Calculated properties

Within PBEsol, rhombohedral Al2GaB2As5 (R3m) is found to have a cell volume (hexagonal axes, Z = 3) of 569.0 Å³ and a volume per atom of 18.97 Å³.
tetragonal AgLi2AsS4 (I-42m) was studied in MACE-MPA-0 (machine-learned potential), where its unit cell volume equals 346.2 Å³ and its number of atoms in the cell equals 16.
tetragonal ZnAu3 (P4/mmm) was studied in r2SCAN, where its unit-cell volume equals 66.31 Å³ and its number of atoms in the cell equals 4.
Within r2SCAN, tetragonal Co2HfSi2 (I4/mmm) is found to have a unit cell volume (Z = 2) of 130.7 Å³ and a volume per atom of 13.07 Å³.